{"formula": "In2LiK5NHS5", "sg": "P-1", "xc": "derived from HSE06, and from the study of self-trapping (r2SCAN+rVV10, with the carrier's self-interaction removed), with any spin-orbit correction", "calculated band gap (including any spin-orbit correction) minus the self-trapped hole level depth [eV]": 1.71}